Q: What does r2SCAN give for LaAuGa5 (space group P4/mmm, No. 123)?
A: The states at the Fermi level per eV per atom of its element (La 5d) is 0.38, the states at the Fermi level per eV per atom of its element (La 4f) is 0.18, the states at the Fermi level per eV per atom of its element (Au 5d) is 0.10, the states at the Fermi level per eV per atom of its element (Ga 4s) is 0.084 and the states at the Fermi level per eV per atom of its element (Ga 4p) is 0.30.

Task: estimate the r2SCAN result for Pd2Pt9Ag (space group P4/mmm).
Answer: states at the Fermi level per eV per atom of its element (Pd 4d) 1.64, states at the Fermi level per eV per atom of its element (Pt 5d) 1.40 and states at the Fermi level per eV per atom of its element (Ag 4d) 0.17